{"formula": "ScCrS₃", "sg": "No. 148", "xc": "r2SCAN meta-GGA", "μ_0M [T]": 0.37}
{"formula": "NbSb3(PO4)6", "sg": "R3", "xc": "r2SCAN meta-GGA", "frequency of the most intense IR-active phonon [cm^-1]": 995, "I_IR of the strongest band [km/mol]": 6960, "total IR intensity [km/mol]": 39491, "frequency of the highest polar LO mode [cm^-1]": 1243}
{"formula": "Ca₃ReH₇", "sg": "No. 194", "xc": "r2SCAN meta-GGA", "calculated minimum vertical band gap in the presence of SOC [eV]": 1.52}
{"formula": "BaZr(BO₃)₂", "sg": "No. 148", "xc": "diffusion Monte Carlo on cohesion (with LDA's fixed nodes, against r2SCAN)", "DMC correction to E_coh [eV per atom]": -0.03}
{"formula": "Ti4W2Si3C3", "sg": "C2/c", "xc": "r2SCAN meta-GGA", "average Ti Bader charge [e]": 1.52, "average W Bader charge [e]": 0.91, "average Si Bader charge [e]": -0.82, "average C Bader charge [e]": -1.82}
{"formula": "Ir₂SnGeTe₈", "sg": "No. 2", "xc": "DFT (PBEsol)", "N(E) within ~0.4 eV of E_F [states/eV per atom]": 0.434, "G_H [GPa]": 23.60, "Young's modulus (Voigt–Reuss–Hill average) [GPa]": 61.82, "highest zone-center phonon frequency of the computed cell [cm^-1]": 175.2, "enthalpy of mixing ΔH_mix from the C2/m end members IrSnTe₄ and IrGeTe₄ [meV/atom]": 5.751, "ν (Hill average)": 0.310}
{"formula": "TiNiGe", "sg": "Pnma", "xc": "r2SCAN meta-GGA", "electric field gradient (EFG) V_zz at titanium nuclei [×10²¹ V/m²]": -2.00, "η_Q(Ti)": 0.12, "modulus of the titanium nuclear quadrupole coupling e²Qq/h [MHz]": 11.9, "highest nuclear quadrupole resonance frequency of titanium [MHz]": 2.55, "electric field gradient (EFG) V_zz at nickel nuclei [×10²¹ V/m²]": 1.57, "η_Q(Ni)": 0.38}
{"formula": "RaICl", "sg": "No. 62", "xc": "r2SCAN+rVV10", "ΔE_hull [meV/atom]": 0.0, "cohesive energy (E_coh) [eV per atom]": 4.05, "crystal density [g/cm^3]": 5.86, "E_form (SOC) [eV per atom]": -2.562}
{"formula": "orthorhombic Ba₂In₂O₅", "case": "+1% (001) biaxial strain, out-of-plane dimension fixed", "xc": "r2SCAN meta-GGA", "average nearest-neighbor distance ⟨d_NN⟩ [Å]": 2.231, "d_min(O–first shell) [Å]": 2.059, "longest O bond length in the first coordination shell [Å]": 2.348}
{"formula": "NaCaNpBr₆", "sg": "No. 163", "xc": "r2SCAN+U", "magnitude of the spin contribution to the neptunium magnetic moment in the presence of SOC [μB]": 3.65, "net spin magnetisation including spin-orbit coupling [μB per formula unit]": 3.88}
{"formula": "ordered NiGe₀.₅Si₀.₅", "sg": "No. 11", "case": "calculated at 300 K", "xc": "r2SCAN meta-GGA", "third- to second-order force ratio F_3/F_2 in percent at classical thermal displacements": 18, "percentage contribution of four-phonon processes to the scattering of heat-carrying phonons": 4, "coherences' conductivity κ_C as a percentage of total lattice thermal conductivity": 3}
{"formula": "AuAlTe₂", "sg": "No. 72", "case": "free holes", "xc": "r2SCAN with spin–orbit coupling", "S (600 K, doping 1e+18 cm⁻³) [μV K⁻¹]": 496, "S (600 K, doping 1e+19 cm⁻³) [μV K⁻¹]": 301, "S (600 K, doping 1e+20 cm⁻³) [μV K⁻¹]": 131, "S (600 K, doping 1e+21 cm⁻³) [μV K⁻¹]": 51}
{"formula": "Mg₂Pt₅Ge", "sg": "No. 55", "xc": "r2SCAN meta-GGA", "heat of formation [eV per atom]": -0.74}
{"formula": "hexagonal WSi₂", "sg": "No. 180", "case": "rhodium atom occupying a tungsten lattice site, sublattice concentration 1/9", "xc": "DFT (PBEsol)", "substitution energy [eV]": 0.92}
{"formula": "AgInSeS", "sg": "No. 9", "xc": "r2SCAN+rVV10 with HSE06 band edges", "p-type pinning energy E_pin(p) − E_VBM [eV]": 0.12, "n-type Fermi-level limit below the conduction band edge [eV]": -0.11}
{"formula": "alpha-ZrI2", "sg": "P21/m", "case": "electrons", "xc": "HSE06 with spin–orbit coupling", "S (300 K, doping 1e+18 cm⁻³) [μV K⁻¹]": -632, "S (300 K, doping 1e+19 cm⁻³) [μV K⁻¹]": -435, "S (300 K, doping 1e+20 cm⁻³) [μV K⁻¹]": -244, "S (300 K, doping 1e+21 cm⁻³) [μV K⁻¹]": -86}
{"formula": "CaFeV(P2O7)2", "sg": "P1", "xc": "r2SCAN+U and HSE06", "static dielectric constant ε_0": 8.2}
{"formula": "Nb₆Cr₅Ni", "sg": "No. 71", "case": "-1.2% [001] uniaxial strain", "xc": "r2SCAN meta-GGA", "cell parameter a [Å]": 4.405, "lattice parameter b [Å]": 6.174, "length of lattice vector c [Å]": 12.88, "crystal density [g/cm^3]": 8.305, "average nearest-neighbor distance ⟨d_NN⟩ [Å]": 2.635, "d_min(Ni–first shell) [Å]": 2.675}
{"formula": "Hg2CuTi-type Mn₂NiSb", "xc": "r2SCAN meta-GGA", "maximum local moment m_max [μB]": 3.80, "μ_0M [T]": 0.12, "magnitude of the spin polarization at the Fermi level [%]": 1, "FM stabilisation energy against the most favourable competing order [meV per magnetic atom]": -301}
{"formula": "Ni₆Ge₂H", "sg": "No. 225", "xc": "r2SCAN meta-GGA", "H 1s electron count per atom (filled states)": 1.2, "centroid of the occupied H 1s PDOS (E_F = 0) [eV]": -8.53}
{"formula": "Ag₃TiBr₂F₆", "sg": "No. 12", "xc": "r2SCAN meta-GGA", "μ_0M [T]": 0.049, "degree of spin polarisation at the Fermi energy [%]": -56}
{"formula": "Dy₂ZnS₄", "sg": "No. 62", "case": "dysprosium-site vacancy, Wyckoff site 4c, atomic coordinates 0.23, 0.25, 0.49", "xc": "r2SCAN with HSE06 band edges", "zero-phonon energy for electron capture at a centre of charge +1 [eV]": 1.84, "lattice relaxation energy for electron capture by the +1 charge state [eV]": 1.35, "avg. phonon energy (e⁻ capture at q = +1) [meV]": 23, "S (Huang–Rhys, lower bound) for e⁻ capture at q = +1": 58.0, "classical barrier for nonradiative electron capture in the +1 charge state [eV]": 0.05}
{"formula": "Nb₂W₃Mo₄", "sg": "No. 164", "case": "+1% (0001) biaxial strain", "xc": "HSE06 hybrid DFT", "mean atomic volume [Å³/atom]": 16.2}
{"formula": "layered perovskite Sr₂VO₄", "case": "+3% (001) biaxial strain, out-of-plane dimension fixed", "xc": "rMS-RPBEl", "N(E) within ~0.2 eV of E_F [states/eV per atom]": 0.487, "spin polarization P close to the Fermi level [%]": 99.98, "maximum site-projected spin moment [μB]": 1.020, "E(ε) − E(0) [meV/atom]": 18.76, "half-trace of the in-plane stress tensor (compression negative) [GPa]": 6.188}
{"formula": "CaMgAu₂Zn₂", "sg": "No. 164", "xc": "r2SCAN meta-GGA", "calculated band-gap energy (incl. SOC) [eV]": 0.00}
{"formula": "K₃Ca₂WO₆", "sg": "No. 12", "xc": "r2SCAN+U", "average K Bader charge [e]": 0.81, "average Ca Bader charge [e]": 1.55, "average W Bader charge [e]": 2.79, "average O Bader charge [e]": -1.39}
{"formula": "Rh₄CuAl₃", "sg": "No. 166", "xc": "r2SCAN meta-GGA", "abs. cross section per particle volume (small sphere in water, 400–700 nm) [μm²/μm³]": 16, "abs. cross section per particle volume (small sphere in water, 700–1350 nm) [μm²/μm³]": 6.1}
{"formula": "Co₂N", "sg": "No. 58", "case": "+1.6% (001) biaxial strain", "xc": "DFT (PBEsol)", "lowest zone-centre optic mode frequency (negative when imaginary) [cm^-1]": 99.83}
{"formula": "LaMg₅Ge₂", "sg": "No. 71", "xc": "r2SCAN meta-GGA", "electric field gradient (EFG) V_zz at lanthanum nuclei [×10²¹ V/m²]": 10.5, "η_Q(La)": 0.13, "modulus of the lanthanum nuclear quadrupole coupling e²Qq/h [MHz]": 52.5, "highest nuclear quadrupole resonance frequency of lanthanum [MHz]": 11.2, "electric field gradient (EFG) V_zz at germanium nuclei [×10²¹ V/m²]": 5.16, "η_Q(Ge)": 0.26}
{"formula": "MgLa2Al", "sg": "Fm-3m", "xc": "r2SCAN meta-GGA", "crystal density [g/cm^3]": 4.670, "average nearest-neighbor distance ⟨d_NN⟩ [Å]": 3.362, "cell parameter a [Å]": 7.764, "mean distance between the lanthanum site and the 8 closest atoms [Å]": 3.362}
{"formula": "Ti2TaCo3", "sg": "P4/mmm", "xc": "r2SCAN meta-GGA", "remark": "metallic, and in good metals electrons carry most of the heat", "Pugh's ratio B/G": 2.06, "longitudinal speed of sound [km/s]": 5.67, "shear-wave speed c_s [km/s]": 3.08, "v_m [km/s]": 3.43, "T_Debye [K]": 427, "κ_min [W/m-K]": 1.1}
{"formula": "TlAgTe(101) slab", "sg": "No. 62", "case": "terminated by Tl over Tl and Te", "xc": "r2SCAN+rVV10", "tensile surface stress τ averaged over in-plane directions [N/m]": 0.3}